KSnSb [No. 186], temperature: 300 | derived from AMSET without the carriers' screening of phonons (r²SCAN's bands fitted to HSE06's, with spin-orbit coupling), and from the phonons' Boltzmann equation (r²SCAN) | dimensionless figure of merit at 600 K, optimised over electron concentration, with the phonon thermal conductivity scaled from 300 K 1.28
SnGeTe2 [No. 186] | derived from AMSET without the carriers' screening of phonons (r²SCAN's bands fitted to HSE06's, with spin-orbit coupling), and from the phonons' Boltzmann equation (r²SCAN+rVV10) | dimensionless figure of merit at 600 K, optimised over electron concentration, with the phonon thermal conductivity scaled from 300 K 1.09